## (Hf₀.₅₁Ti₀.₂₇Si₀.₂₂)O₂ glass
r²SCAN+rVV10 results
remark: a learned potential made the glass
S_vib(300 K): 2.16 k_B per atom
zero-point vibrational energy (ZPVE): 77.9 meV per atom

## amorphous Si53Al47 oxynitride with 37% N
r²SCAN+rVV10 results
remark: a learned potential made the glass
S_vib(300 K): 1.46 k_B per atom
zero-point vibrational energy (ZPVE): 101 meV per atom

## carbon glass (density 2.8 g/cm³)
r²SCAN+rVV10 results
remark: a learned potential made the glass
S_vib(300 K): 0.533 k_B per atom
zero-point vibrational energy (ZPVE): 167 meV per atom

## tantalum lanthanum silicon titanium oxide glass (Ta₀.₅₃La₀.₂₁Si₀.₁₈Ti₀.₀₈O₂.₁₆)
r²SCAN+rVV10 results
remark: a learned potential made the glass
S_vib(300 K): 2.43 k_B per atom
zero-point vibrational energy (ZPVE): 74.1 meV per atom